DFT results

Task: estimate the PBEsol result for a (001)-oriented slab of silver monochloride (about 8 Å thick, with rubidium in place of the outermost silver).
Answer: density of states within about 0.2 eV of the Fermi level 0.160 states/eV per atom

Task: estimate the r²SCAN result for Sc3ZnN in Cmmm.
Answer: shear modulus 70.7 GPa, Young's modulus 172 GPa, Poisson ratio 0.22, density 4.19 g/cm³, hydrostatic bulk modulus 100 GPa and universal anisotropy index 0.37

Task: estimate the r2SCAN+U result for CuO in P6222.
Answer: density 6.73 g/cm³ and energy above competing phases 80 meV/atom
As measured, CuO (tenorite, C2/c) has a density of 6450 kg/m³.

Task: estimate the r2SCAN+rVV10 result for LiTlSnTe₂ in C2/m.
Answer: energy above hull 54 meV/atom, cohesive energy 3.01 eV/atom, density 6.15 g/cm³ and formation energy with spin-orbit coupling -0.490 eV/atom